First-principles data

formula  symmetry  system  functional  remark  result
D019 Ti$_3$Al(20-21)/β-Li$_3$Sb(110)  -  -  r2SCAN+rVV10  -  shortest distance across 2.66 Å; interface dipole 0.657 eV
trigonal KBiS$_2$  P-3m1  neutral Bi-on-S antisite, calculated in a cell of 36 atoms  HSE06 hybrid DFT  doubtful  net spin moment of the cell 1 μB